Computed values

We ran DFT-r2SCAN on CuGe2As3(110) surface (Cc) (top layer half a layer of As, then Cu) and found that its surface energy averaged over both terminations is 0.80 J/m^2 and its mean tensile surface stress averaged over in-plane directions is 1.6 N/m.
When Cr6ScGe6(010) surface (Amm2) (top layer 2 Ge, then 2 Cr and, on the other side, top layer ScCr2Ge2, then 2 Ge) is calculated with DFT-r2SCAN, the surface energy averaged over both terminations is 1.30 J/m^2 and the mean tensile surface stress averaged over in-plane directions is 0.3 N/m.
When Ga2Zr3(110) surface (P4/mbm) (top layer half a layer of Ga, then Zr and, on the other side, top layer half a layer of Ga, then Zr2Ga2) is calculated with DFT-r2SCAN, the surface energy averaged over both terminations is 2.04 J/m^2 and the mean tensile surface stress averaged over in-plane directions is 1.2 N/m.
When the (100) surface of La2C3 (I-43d) (ending in 4 C over La2C and, on the other side, ending in La2C over La2C) is calculated with DFT-r2SCAN, the surface energy averaged over both terminations is 0.99 J/m^2 and the mean tensile surface stress averaged over in-plane directions is 0.3 N/m.
When RuMg2LiH7(0001) surface (P63/mmc) (top layer LiH, then 3 H and, on the other side, top layer 3 H, then Mg) is calculated with DFT-r2SCAN, the surface energy averaged over both terminations is 0.56 J/m^2 and the mean tensile surface stress averaged over in-plane directions is 0.3 N/m.
When Ti6SiN4(001) surface (Cmcm) (top layer TiSi, then Ti and, on the other side, top layer Ti, then N) is calculated with DFT-r2SCAN, the surface energy averaged over both terminations is 2.23 J/m^2 and the mean tensile surface stress averaged over in-plane directions is 3.1 N/m.
We ran DFT-r2SCAN on the (100) surface of CaCr2Al10 (P4/nmm) (ending in Ca2Cr2Al2 over 4 Al and, on the other side, ending in 4 Al over 4 Al and CrAl) and found that its surface energy averaged over both terminations is 1.24 J/m^2 and its mean tensile surface stress averaged over in-plane directions is 0.5 N/m.
When AlMg2CuSe4(110) surface (I-42m) (top layer CuAlSe2, then Mg2Se2 and, on the other side, top layer Mg2Se2, then CuAlSe2) is calculated with DFT-r2SCAN, the surface energy averaged over both terminations is 0.51 J/m^2 and the mean tensile surface stress averaged over in-plane directions is 0.3 N/m.
We ran DFT-r2SCAN on Al20Cr2Ca(100) surface (Fd-3m) (top layer 4 Al, then Al and, on the other side, top layer 2 Al, then CaAl4) and found that its surface energy averaged over both terminations is 1.08 J/m^2 and its mean tensile surface stress averaged over in-plane directions is 2.4 N/m.
When DyB2C2(101) surface (P4/mbm) (top layer Dy, then BC and, on the other side, top layer BC, then BC) is calculated with DFT-r2SCAN, the surface energy averaged over both terminations is 1.95 J/m^2 and the mean tensile surface stress averaged over in-plane directions is 1.5 N/m.
We ran DFT-r2SCAN on Al2SrS4(001) surface (Fddd) (top layer half a layer of Sr, then S) and found that its surface energy averaged over both terminations is 0.52 J/m^2, its E_CBM − E_SS (lowest unoccupied surface state) is 0.57 eV and its mean tensile surface stress averaged over in-plane directions is -0.4 N/m.
When Ta3TiC4(210) surface (Pm-3m) (top layer Ta2C2, then TiTaC2 and, on the other side, top layer TiTaC2, then Ta2C2) is calculated with DFT-r2SCAN, the surface energy averaged over both terminations is 2.71 J/m^2 and the mean tensile surface stress averaged over in-plane directions is 1.9 N/m.
We ran DFT-r2SCAN on PdMg11Y(001) surface (C2/m) (top layer 2 Mg, then 2 Mg and MgPd and, on the other side, top layer YMg2, then 2 Mg) and found that its surface energy averaged over both terminations is 0.96 J/m^2 and its mean tensile surface stress averaged over in-plane directions is 0.5 N/m.
We ran DFT-r2SCAN on SnNi2Pr2(101) surface (Immm) (top layer Sn, then Pr and, on the other side, top layer Pr, then 2 Ni) and found that its surface energy averaged over both terminations is 1.29 J/m^2 and its mean tensile surface stress averaged over in-plane directions is 1.3 N/m.
When Ca4GeSe5(110) surface (I4) (top layer GeSe, then CaSe and, on the other side, top layer CaSe, then CaSe, CaSe and CaSe) is calculated with r²SCAN+rVV10, the surface energy averaged over both terminations is 0.65 J/m^2, the offset of occupied surface levels above the VB edge is 0.32 eV and the mean tensile surface stress averaged over in-plane directions is 0.3 N/m.
When Mg23La6Sb(100) surface (Fm-3m) (top layer 4 Mg, then La and, on the other side, top layer 4 Mg, then La4Mg3Sb) is calculated with DFT-r2SCAN, the surface energy averaged over both terminations is 0.92 J/m^2 and the mean tensile surface stress averaged over in-plane directions is 0.2 N/m.
We ran DFT-r2SCAN on Ba12Cl5F19(11-20) surface (P-62m) (top layer Cl2F, then 2 F and, on the other side, top layer 2 F, then 2 Cl) and found that its surface energy averaged over both terminations is 0.41 J/m^2, its offset of occupied surface levels above the VB edge is 0.61 eV, its E_CBM − E_SS (lowest unoccupied surface state) is 0.24 eV and its mean tensile surface stress averaged over in-plane directions is 0.8 N/m.
We ran r²SCAN+rVV10 on ordered Mg0.5Zn0.5Te(10-14) surface (R3m) (top layer half a layer of MgZn, then Te) and found that its surface energy averaged over both terminations is 0.55 J/m^2, its offset of occupied surface levels above the VB edge is 0.50 eV and its mean tensile surface stress averaged over in-plane directions is -0.3 N/m.
When MoP2(021) surface (Cmc21) (top layer P, then P and Mo) is calculated with DFT-r2SCAN, the surface energy averaged over both terminations is 1.71 J/m^2 and the mean tensile surface stress averaged over in-plane directions is 4.3 N/m.
When A-site-ordered perovskite Mn4Cu3YO12(211) surface (top layer O, then YMn (out of YCuMn2), O, O and O and, on the other side, top layer O, then CuMn (out of YCuMn2) and O) is calculated with DFT-r2SCAN, the surface energy averaged over both terminations is 1.56 J/m^2 and the mean tensile surface stress averaged over in-plane directions is 1.4 N/m.
When the (11-21) surface of Fe2Si (P-62m) (ending in 2 Si over 2 Fe and, on the other side, ending in FeSi over 3 Fe) is calculated with DFT-r2SCAN, the surface energy averaged over both terminations is 1.86 J/m^2 and the mean tensile surface stress averaged over in-plane directions is 1.6 N/m.
When ZrSb(111) surface (P213) (top layer half a layer of Sb, then Zr and, on the other side, top layer half a layer of Sb, then 3 Zr) is calculated with DFT-r2SCAN, the surface energy averaged over both terminations is 1.32 J/m^2 and the mean tensile surface stress averaged over in-plane directions is 0.9 N/m.
We ran r²SCAN+rVV10 on the (10-11) surface of HgInPSe (R3m) (ending in Se over In and, on the other side, ending in Hg over P) and found that its surface energy averaged over both terminations is 0.67 J/m^2 and its mean tensile surface stress averaged over in-plane directions is 0.4 N/m.
We ran DFT-r2SCAN on the (101) surface of YCo2Ge2 (I4/mmm) (ending in Y over Co and, on the other side, ending in Co over Ge) and found that its surface energy averaged over both terminations is 1.85 J/m^2 and its mean tensile surface stress averaged over in-plane directions is 0.2 N/m.